Computed values

* orthorhombic Mg2CdPd3Zn2 [Immm, No. 71]: HSE06 unit cell volume 254.4 Å³, number of formula units Z 2, volume per atom 15.90 Å³
* rhombohedral LuClAt2 [R3m, No. 160]: rev-vdW-DF2 unit cell volume (hexagonal axes) 418.2 Å³, number of formula units Z 3, volume per atom 34.85 Å³
* C15 SrIr2: PBEsol (remark: doubtful) unit cell volume (Z = 8) 447.3 Å³
* monoclinic Sn2Ge3Si7 [Cm, No. 8]: GFN1-xTB (tight binding) cell volume (24 atoms) 573.3 Å³, volume per atom 23.89 Å³
* tetragonal LaSi2NbO8 [I-4m2, No. 119]: PBEsol conventional cell volume (24 atoms) 283.4 Å³
* orthorhombic K2NaAlAs2 [Ibam, No. 72]: r2SCAN unit-cell volume 649.4 Å³, number of formula units Z 4
* rhombohedral Al2AsP [R3m, No. 160]: PBEsol volume of the conventional unit cell (hexagonal axes) 259.2 Å³, number of formula units Z 3
* triclinic Li11Mn12(BO3)12 [P1, No. 1]: r2SCAN+U cell volume V (71 atoms) 722.8 Å³
* tetragonal NaBaAgHfSe4 [I-4, No. 82]: r2SCAN+rVV10 cell volume (16 atoms) 457.5 Å³
* trigonal LaAl2Ge2 [P-3m1, No. 164]: PBEsol unit cell volume (Z = 1) 110.0 Å³, volume per atom 22.00 Å³
* tetragonal Zr2Ir [I4/mcm, No. 140]: PBEsol unit cell volume (Z = 4) 236.3 Å³
* trigonal CaGa2H2 [P-3m1, No. 164]: PET-OMat-S (machine-learned potential) unit cell volume (5 atoms) 72.24 Å³, volume per atom 14.45 Å³
* cubic YNiSb [F-43m, No. 216]: HSE06 unit cell volume (12 atoms) 252.1 Å³
* triclinic Ba3Sb2P4 [P-1, No. 2]: r2SCAN cell volume (Z = 2) 562.3 Å³
* KTl2F3 [I4/mmm]: r2SCAN+rVV10 unit cell volume (Z = 2) 241.6 Å³, volume per atom 20.13 Å³
* RhTaTe4 [C2/m]: r2SCAN+rVV10 volume of the conventional unit cell (Z = 4) 644.9 Å³